DFT results

formula, system, method, result
zinc-blende ZnSe, aluminum–vacancy defect pair (Al_Zn–V_Zn), HSE06, total magnetic moment in charge state 0 1 μB; total magnetic moment in charge state -1 0 μB
4H-carborundum, hydrogen–hydrogen defect pair (Hᵢ–Hᵢ), HSE06, total magnetic moment in charge state +2 0 μB; total magnetic moment in charge state 0 0 μB; total magnetic moment in charge state -2 0 μB
2H-aluminium nitride, germanium–hafnium defect pair (Ge_Al–Hf_Al), HSE06, total magnetic moment in charge state +2 0 μB; total magnetic moment in charge state 0 0 μB; total magnetic moment in charge state -1 1 μB; total magnetic moment in charge state -2 0 μB
hexagonal gallium mononitride, phosphorus–vacancy defect pair (P_N–V_N), HSE06, total magnetic moment in charge state +3 0 μB; total magnetic moment in charge state +1 0 μB; total magnetic moment in charge state 0 1 μB; total magnetic moment in charge state -1 0 μB